First-principles data

| Compound | Symmetry | System | Functional | Remark | Calculated band gap Eg [eV] | measured |
|---|---|---|---|---|---|---|
| ScY₂ | R3m | - | r2SCAN | - | 0.00 | - |
| L11 PtPd | R-3m | - | HSE06 | - | 0.00 | - |
| CdGeAsP | I2₁2₁2₁ | - | r2SCAN | - | 0.67 | - |
| HgSbAs | R3m | - | r2SCAN | - | 0.00 | - |
| LaAg2Al10 | Fmmm | - | r2SCAN | - | 0.00 | - |
| AuBa₂ | Fm-3m | - | r2SCAN | - | 0.00 | - |
| CuBiS2 | Pnma | - | r²SCAN+D3(BJ)-ATM | - | 0.73 | band gap = 1.65 eV |
| NaAg2LaP2 | P-3m1 | - | HSE06 | - | 0.38 | - |
| Pu₂CeRb₃Te₆ | C2/m | - | HSE06 | - | 2.19 | - |
| corundum-type vanadium trioxide | - | (11-20) biaxial strain, ε∥ = +1%, ε⊥ = 0 | LDA | - | 0.00 | unstrained V2O3 (monoclinic, C2/c): optical gap = 0.66 eV (low-temperature insulating phase) |
| Gd₃NSe₃ | Pnma | - | r²SCAN+rVV10 | - | 1.44 | - |
| molybdenum mononitride | P-62m | - | HISS | - | 0.00 | MoN (hexagonal, ordered, P63mc): band gap = 0 eV (a metal, no gap) |
| ordered HfGe₀.₂₅Sn₀.₇₅ | P-43m | - | mBEEF | doubtful: the gap is so narrow that the bands may be crossed or inverted | 0.13 | - |
| MnZn₃Se₄ | I-42m | - | GW (G0W0@r²SCAN) | - | 2.68 | - |
| PdNb4Se8 | P63/mmc | - | HSE06 | - | 0.00 | - |
| Pu₅NaCl₁₂ | C2/m | - | HSE06 | - | 0.00 | - |
| MnCo8Pt2Pd | Amm2 | - | PBEsol+DMFT | - | 0.00 | - |
| InAu | P2₁/m | - | PBEsol | - | 0.00 | InAu (phase not stated): band gap = 0 eV (a metal, no gap) |
| Hg3SSe2 | P3m1 | on the lattice of Cd3SSe2 | TM | - | 0.00 | - |
| Ta₃HfCN₃ | Amm2 | - | HISS | - | 0.00 | - |
| silicon dioxide | Ia-3d | - | HSE06 | - | 7.59 | SiO2 (amorphous): band gap = 8.9 eV (approximate) |
| GaAlNp | P6/mmm | +3.6% isotropic strain within the (0001) plane | PBEsol | - | 0.00 | - |
| PbSr₃Br₈ | C222 | - | HSE06 | - | 4.89 | - |
| Sr₂SeO₅ | I4mm | - | r2SCAN | - | 2.56 | - |